DFT-r2SCAN run on Cr2SnV (Fm-3m) (remark: doubtful) finished: volume of the unit cell (Z = 4) = 241.2 Å³
r2SCAN+rVV10 run on Ba2HoInSe5 (Cmc21) finished: unit cell volume = 1068 Å³, number of formula units Z = 4
DFT-PBE run on Ga8Ni7 (R3) finished: unit cell volume (hexagonal axes) = 602.1 Å³, number of formula units Z = 3
HISS run on CdCu3Pd2 (P4/mmm) finished: volume of the unit cell (Z = 1) = 85.88 Å³
DFT-r2SCAN run on KRbS (P4/nmm) finished: unit-cell volume (6 atoms) = 202.7 Å³, volume per atom = 33.78 Å³
DFT-PBEsol run on SrTi2SnO6 (Fm-3m) finished: conventional cell volume = 474.2 Å³, number of atoms in the cell = 40
r2SCAN+SOC run on GaLa2Ni (R3m) finished: volume of the unit cell (hexagonal axes) = 298.1 Å³, number of atoms in the cell = 12, volume per atom = 24.84 Å³
r2SCAN+rVV10 run on C4H7GaO8 (Ibam) finished: volume of the unit cell (160 atoms) = 1475 Å³